We ran r2SCAN+rVV10 on the Pnma TcP3(100)/P6_3mc zinc oxide (10-10) interface and found that its W_sep is 1.52 J m-2, its shortest film–substrate distance is 1.70 angstrom and its potential step due to the interface dipole is 0.578 eV.

As measured, Pb on C (graphite) has a work of adhesion of 0.075 J/m² (liquid metal, contact angle). When Pb(111) on C(111) (diamond structure) is calculated with r2SCAN+rVV10 (remark: this method failed its lab check), the W_sep is 0.58 J m-2, the metal–substrate work of adhesion Wa (not exceeding 2σ_metal) is 0.58 J m-2 and the equilibrium contact angle is 76 degrees.

We ran r2SCAN+rVV10 on F-43m BeS(100) on P42/mmc PtS(101) and found that its W_sep is 0.71 J m-2, its shortest film–substrate distance is 2.11 angstrom and its potential step due to the interface dipole is 0.07 eV.

We ran r2SCAN+rVV10 on the Fd-3m magnesium orthogermanate (110)/Pm-3m strontium zirconate (110) interface and found that its W_sep is 3.22 J m-2, its shortest film–substrate distance is 1.78 angstrom and its potential step due to the interface dipole is 1.15 eV.

We ran r2SCAN+rVV10 on the P4_2/mbc palladium(II) selenide (100)/F-43m aluminum phosphide (111)A interface and found that its W_sep is 1.64 J m-2, its shortest film–substrate distance is 2.24 angstrom and its potential step due to the interface dipole is 0.139 eV.

When Cmcm La3TaO7(001) on Fd-3m Si(110) is calculated with r2SCAN+rVV10, the W_sep is 2.03 J m-2, the shortest film–substrate distance is 1.69 angstrom and the potential step due to the interface dipole is -2.48 eV.

We ran r2SCAN+rVV10 on the P6_3/mmc rhodium monotelluride (10-10)/P-4m2 AlGaAs2(100) [zincblende (110)] interface, lattice match 3 (remark: this method failed a lab check: work of separation) and found that its W_sep is 0.707 J m-2.

When the Pm-3m cobalt aluminide (110)/F-43m gallium nitride (110) interface is calculated with r2SCAN+rVV10 (remark: this method failed a lab check: work of separation), the W_sep is 2.21 J m-2.

When the Pm-3n niobium-tin(100)/P6_3/mmc Nb4AlC3(0001) interface is calculated with r2SCAN+rVV10, the W_sep is 4.13 J m-2, the shortest film–substrate distance is 2.44 angstrom and the ΔΦ (Nb3Sn relative to Nb4AlC3) is -0.60 eV.

When the P4/nmm TaMoN(001)/F-43m ErNiSb(100) interface is calculated with r2SCAN+rVV10 (remark: this method failed a lab check: work of separation), the W_sep is 1.74 J m-2.

We ran r2SCAN+rVV10 on the Pnma Pd3B(001)/P4_32_12 copper(I) sulfide (100) interface (remark: this method failed a lab check: work of separation) and found that its W_sep is 1.54 J m-2.

We ran r2SCAN+rVV10 on the P-6m2 LiPd(10-11)/C2/c CaGa4O7(100) interface (remark: this method failed a lab check: work of separation) and found that its W_sep is 2.40 J m-2.

When the P6_3/mmc titanium aluminum carbide 312 (0001)/I4_1/amd gadolinium vanadate (110) interface is calculated with r2SCAN+rVV10 (remark: this method failed a lab check: work of separation), the W_sep is 2.80 J m-2.

When the Fm-3m lanthanum dihydride (111)/Fm-3m copper(111) interface is calculated with r2SCAN+rVV10, the W_sep is 2.10 J m-2, the shortest film–substrate distance is 1.79 angstrom and the ΔΦ (LaH2 relative to Cu) is -2.18 eV.

When the Fdd2 platinum tetrafluoride (010)/Cmc2_1 disilicon dinitride oxide (110) interface, lattice match 2 is calculated with r2SCAN+rVV10, the W_sep is 2.90 J m-2, the shortest film–substrate distance is 1.66 angstrom and the potential step due to the interface dipole is 2.83 eV.

When Pm-3n Nb3Sn(110) on C2/c Ta2O5(100) is calculated with r2SCAN+rVV10 (remark: this method failed a lab check: work of separation), the W_sep is 2.83 J m-2.

When the P4/mmm platinum manganese (110)/Pm-3m MgPd(110) interface is calculated with r2SCAN+rVV10, the W_sep is 2.90 J m-2, the shortest film–substrate distance is 2.56 angstrom and the ΔΦ (MnPt relative to MgPd) is 0.53 eV.

When the R-3m gallium germanium telluride (0001)/P4_32_12 copper(I) sulfide (102) interface is calculated with r2SCAN+rVV10, the W_sep is 0.43 J m-2, the shortest film–substrate distance is 2.65 angstrom and the potential step due to the interface dipole is -0.94 eV.

When the I4/mmm Mn2Au(001)/Fm-3m sodium chloride (110) interface is calculated with r2SCAN+rVV10 (remark: this method failed a lab check: work of separation), the W_sep is 0.595 J m-2.

When the I4_1/amd yttrium disilicide (101)/Pnma titanium monosilicide (110) interface is calculated with r2SCAN+rVV10, the W_sep is 2.34 J m-2, the shortest film–substrate distance is 2.37 angstrom and the ΔΦ (YSi2 relative to TiSi) is -0.72 eV.

When the F-43m zinc telluride (111)B/P-3m1 GST(0001) interface is calculated with r2SCAN+rVV10, the W_sep is 0.37 J m-2, the shortest film–substrate distance is 2.69 angstrom and the potential step due to the interface dipole is 1.34 eV.

We ran r2SCAN+rVV10 on P4/ncc Sr3SiO5(101) on P63mc InN(0001)A and found that its W_sep is 1.77 J m-2 and its shortest film–substrate distance is 2.07 angstrom.

When the P-3m1 silicon ditelluride (01-11)/Fm-3m niobium nitride (100) interface is calculated with r2SCAN+rVV10, the W_sep is 1.37 J m-2, the shortest film–substrate distance is 2.66 angstrom and the ΔΦ (SiTe2 relative to NbN) is 2.03 eV.

We ran r2SCAN+rVV10 on Fm-3m Au(110) on I-42d CdSiAs2(101) (remark: this method failed a lab check: work of separation) and found that its W_sep is 1.41 J m-2.